DFT results

formula  space group  functional  result
Ta5Cr2  C2/m  r²SCAN  unit cell volume (Z = 2) 226.5 Å³; volume per atom 16.18 Å³
ScAlN2  Pna21  GGA-PBE  unit cell volume 197.6 Å³; number of atoms in the cell 16
Zr2GaC MAX phase  -  revTPSS  volume of the conventional unit cell 134.4 Å³; number of formula units Z 2
Hf3ZrN2  Imma  SevenNet-l3i5 (machine-learned potential)  unit cell volume 378.2 Å³; number of formula units Z 4; volume per atom 15.76 Å³
Cs4MgF6  R-3c  r2SCAN+rVV10  unit cell volume (hexagonal axes, Z = 6) 1417 Å³
BiSb3I12  R3  PET-OMat-S+D3(BJ) (machine-learned potential)  cell volume (hexagonal axes) 1959 Å³; number of formula units Z 3; volume per atom 40.81 Å³
WAlS3O  P-1  AM05  volume of the conventional unit cell 207.7 Å³; number of formula units Z 2; volume per atom 17.31 Å³
Mg2PtCu  Fm-3m  GGA-PBEsol  unit-cell volume (Z = 4) 243.4 Å³
anhydrite II (CaSO4)  -  r²SCAN  unit cell volume 304.8 Å³; number of formula units Z 4
Ca5Sn2Bi  I4/mcm  r²SCAN  cell volume (Z = 4) 1018 Å³
Zr2MoAu  P4/mmm  MS-PBEl  volume of the unit cell (Z = 1) 76.30 Å³; volume per atom 19.07 Å³
Ga4NAs2Sb  Pmm2  PET-OMAD-S (machine-learned potential)  unit cell volume 164.3 Å³; number of formula units Z 1; volume per atom 20.54 Å³